{"compound": "alpha-MnS", "space_group": "Fm-3m", "method": "r²SCAN", "remark": "not the ground state", "net moment [μB/formula unit]": 4.99}
{"compound": "Ba2 Ge1 O6 Sn1", "space_group": "P-3m1", "method": "r²SCAN", "net magnetic moment [μB/formula unit]": 0.00}
{"compound": "BaLaTiNbO6", "space_group": "Fdd2", "method": "GGA-PBEsol", "net magnetic moment [μB/formula unit]": 0.00}
{"compound": "Ca1 Pb1 Sr1", "space_group": "Pnma", "method": "r²SCAN+rVV10", "magnetic moment [μB/formula unit]": 0.00}
{"compound": "Eu1 Ge3 Ir1", "space_group": "I4mm", "method": "optB86b-vdW", "remark": "in its own antiferromagnetic order", "magnetic moment [μB per formula unit]": 0.00}
{"compound": "F2 O3 Te2", "space_group": "P-1", "method": "r²SCAN+D4", "total spin moment [μB per formula unit]": 0.00}
{"compound": "CeCuSe2", "space_group": "P21/c", "method": "r²SCAN", "magnetic moment [μB per formula unit]": 1.0}
{"compound": "gamma-PdCl2", "method": "HSE06+D3", "total spin moment [μB/formula unit]": 0.00}
{"compound": "Fe2CoNi", "space_group": "P-6m2", "method": "GGA-PBE", "remark": "another spin order may be lower", "net magnetic moment [μB/formula unit]": 6.28}
{"compound": "Fe5 Si3", "space_group": "Im-3m", "method": "r²SCAN", "magnetic moment [μB per formula unit]": 4.01}
{"compound": "tetragonal Sr8Fe8O23", "method": "HSE", "remark": "the magnetic order is undecided", "magnetic moment [μB per formula unit]": 16.00}
{"compound": "C30H26Co3O16", "space_group": "P-1", "method": "r²SCAN+rVV10", "total magnetic moment [μB per formula unit]": 3.0}
{"compound": "Hg2 O4 W1", "space_group": "C2/c", "method": "HSE", "net magnetic moment [μB per formula unit]": 0.00}
{"compound": "Sr2MnO4", "space_group": "I4/mmm", "method": "GGA-PBE", "remark": "other calculations of this phase find no net moment", "net magnetic moment [μB/formula unit]": 3.00}
{"compound": "Fe3 Ni13", "space_group": "Im-3m", "method": "r²SCAN", "total magnetic moment [μB per formula unit]": 18.50}
{"compound": "Ni8Si2As", "space_group": "C2/m", "method": "r²SCAN+rVV10", "magnetic moment [μB/formula unit]": 0.00}